Computed values

We ran r2SCAN with HSE06 band edges on a promethium-on-barium substitution in Nb2BaO6 (Pbam, #55) (remark: further charges may be stable) and found that its number of unpaired non-4f electrons (q = +1) is 0.00 and its number of unpaired non-4f electrons (q = 0) is 1. We ran r2SCAN with HSE06 band edges on a dysprosium-on-mercury substitution in wurtzite-stannite HgCu2SiS4 (remark: further charges may be stable) and found that its number of unpaired non-4f electrons (q = +1) is 0.00 and its number of unpaired non-4f electrons (q = 0) is 1. When a promethium-on-zirconium substitution in W3ZrFr2O12 (C2, #5) is calculated with r2SCAN with HSE06 band edges, the number of unpaired non-4f electrons (q = +2) is 1, the number of unpaired non-4f electrons (q = +1) is 0.00 and the number of unpaired non-4f electrons (q = -1) is 0.00. We ran r2SCAN with HSE06 band edges on a promethium-on-calcium substitution in olivine-type Ca2SiS4 (4c (0.23, 0.25, 0.48)) (remark: further charges may be stable) and found that its number of unpaired non-4f electrons (q = +1) is 0.00 and its number of unpaired non-4f electrons (q = 0) is 1.